Simulation summary

| compound | space group | case | functional | remark | result |
|---|---|---|---|---|---|
| C15H13F | Cc | H vacancy, at (0.3, 0.29, 0.17), Wyckoff 4a | r2SCAN+rVV10 with HSE06 band edges | - | ZPL (h⁺ capture at q = -1) 3.04 eV; relaxation energy for hole capture in charge state -1 0.14 eV; mean phonon energy of the q → q + 1 hole-capture transition with q = -1 95 meV; luminescence band maximum for radiative capture of a hole by the defect with charge -1 2.90 eV; PL FWHM (300 K, hole capture, initial charge -1) 0.28 eV |
| Rb2SrThS4 | P2/m | Rb on the Sr site | r2SCAN+rVV10 with HSE06 band edges | further charges may be stable | zero-phonon line energy E_ZPL for capture of an electron by the defect with charge 0 2.39 eV; reorganisation energy λ for electron capture by a centre of charge 0 0.67 eV; avg. phonon energy (e⁻ capture at q = 0) 21 meV; Huang–Rhys factor (lower bound) for electron capture in the 0 charge state 31.1; classical energy barrier to non-radiative electron capture by the defect in charge state 0 1.12 eV; PL band maximum ħω_max for radiative capture of a CBM electron in charge state 0 1.73 eV |
| MgAl2S4 (magnesium thioaluminate) | Pnma | Li dopant on a Mg site | r2SCAN with HSE06 band edges | - | zero-phonon line energy E_ZPL for capture of an electron by the defect with charge 0 3.17 eV; reorganisation energy λ for electron capture by a centre of charge 0 0.72 eV; avg. phonon energy (e⁻ capture at q = 0) 39 meV; Huang–Rhys factor (lower bound) for electron capture in the 0 charge state 18.7; classical energy barrier to non-radiative electron capture by the defect in charge state 0 2.06 eV; PL band maximum ħω_max for radiative capture of a CBM electron in charge state 0 2.44 eV |
| AsS (arsenic monosulfide) | Pbcn | Br dopant on a S site, 8d: 0.13, 0.12, 0.45 | r2SCAN+rVV10 with HSE06 band edges | - | ZPL (h⁺ capture at q = 0) 0.92 eV; relaxation energy for hole capture in charge state 0 0.46 eV; mean phonon energy of the q → q + 1 hole-capture transition with q = 0 13 meV; lower-bound estimate of the Huang–Rhys parameter S for hole trapping in charge state 0 34.5; classical nonradiative hole-trapping barrier (defect charge 0 before capture) 0.11 eV; luminescence band maximum for radiative capture of a hole by the defect with charge 0 0.46 eV |